Mg2ZrZn3 (space group P4/mmm) / DFT-r2SCAN / Bader volume averaged over Mg sites: 6.3 Å^3 / Bader volume averaged over Zr sites: 17.2 Å^3 / Bader volume averaged over Zn sites: 25.1 Å^3